DFT results

Compound, Symmetry, Case, Functional, Remark, Result
MnC₁₈N₅H₁₆O₄, "P1̄, #2", +4.5% uniaxial strain along [001], HSE06, doubtful, hole effective mass (harmonic mean over directions) 1.873 m_e
MgIr₂In₂, "Immm, #71", -, r²SCAN, -, σ_abs/V for a small spherical nanoparticle in water at λ = 400–700 nm 19 μm²/μm³; σ_abs/V for a small spherical nanoparticle in water at λ = 700–1350 nm 6.9 μm²/μm³
VPd₃Au₂, "Cmmm, #65", on the lattice of TiPd3Au2, optB86b-vdW, -, DOS within ~0.2 eV of E_F 0.957 states/eV per atom; spin polarisation of the electronic states near the Fermi level 50.29 %; maximum site-projected spin moment 1.503 Bohr magnetons
SrAs₂P, "C2/m, #12", -, r²SCAN, -, σ_abs/V for a small spherical nanoparticle in water at λ = 400–700 nm 6.6 μm²/μm³; σ_abs/V for a small spherical nanoparticle in water at λ = 700–1350 nm 1.6 μm²/μm³
Cu₂ZnSiSe₃S(001), "Cm, #8", -, r²SCAN+rVV10, about 0.6 eV more on a face of like energy, surface electron affinity (semilocal DFT) 3.55 eV; surface ionisation potential from a semi-local functional 4.71 eV
Pr₂Co₂SiC, "Immm, #71", -, r²SCAN, -, average volume of praseodymium atoms by Bader partitioning 21.3 Å3; average volume of cobalt atoms by Bader partitioning 16.0 Å3; average volume of silicon atoms by Bader partitioning 20.9 Å3; average volume of carbon atoms by Bader partitioning 12.8 Å3
TiSi₂ (010) [Fddd]/SiC (110) [F4̄3m], -, -, r²SCAN+rVV10, -, shortest interfacial contact distance 1.93 Å; interface dipole -0.509 eV
Rb₂NaCeF₆, "I4/m, #87", -, r²SCAN+U, -, magnitude of the Na quadrupole coupling constant 0.296 MHz; position of the highest-frequency peak in the sodium NQR spectrum 0.148 MHz